1. TiYSr3O6 (R-3c, no. 167): r2SCANh unit cell volume (hexagonal axes) 948.4 Å³, number of formula units Z 6
2. ZrYSb (I4/mmm, no. 139): DFT-PBEsol cell volume V 292.2 Å³, number of formula units Z 4, volume per atom 24.35 Å³
3. MoSn2S3Te3 (P3m1, no. 156): rVV10 cell volume (9 atoms) 235.3 Å³, volume per atom 26.14 Å³
4. Cu6AlGaPtO8 (F-43m): DFT-r2SCAN volume of the unit cell (68 atoms) 836.9 Å³
5. LuY2La3Sb3P3 (Cm, no. 8): DFT-PBEsol unit cell volume 651.1 Å³, number of formula units Z 2
6. Ge5Si4C (Imm2): MACE-MPA-0 (machine-learned potential) volume of the conventional unit cell (Z = 2) 390.0 Å³
7. La3BaSb3S (P-6m2, no. 187): PET-OMat-S (machine-learned potential) cell volume V 320.1 Å³, number of formula units Z 1
8. indium antimonide: DFT-r2SCAN unit cell volume 282.0 Å³, number of atoms in the cell 8, volume per atom 35.25 Å³
9. Li6SbBi (R-3m, no. 166): DFT-PBEsol unit cell volume (hexagonal axes, Z = 3) 424.9 Å³
10. TaRuNiAl (P4mm): MACE-MPA-0 (machine-learned potential) (remark: doubtful: it relaxed to a cell whose proportions differ from the given one's by over 8%) cell volume V (4 atoms) 56.33 Å³
11. GeSiCSn (P3m1): DFT-PBE cell volume 76.03 Å³, number of atoms in the cell 4, volume per atom 19.01 Å³
12. C12H8N2Se4 (P-1, no. 2): HSE06+D3(BJ) volume of the conventional unit cell (26 atoms) 319.0 Å³
13. CuLuO2 (R-3m, no. 166): DFT-r2SCAN conventional cell volume (hexagonal axes, 12 atoms) 173.6 Å³
14. Na2CdGeS4 (I-4): r2SCAN+rVV10 unit cell volume (Z = 2) 387.2 Å³, volume per atom 24.20 Å³
15. LiUO5B (P1, no. 1): DFT-PBEsol cell volume V 95.68 Å³, number of atoms in the cell 8, volume per atom 11.96 Å³
16. alpha-cristobalite-like carbon dioxide (P4_12_12, no. 92): DFT-PBEsol cell volume V (Z = 4) 90.82 Å³, volume per atom 7.569 Å³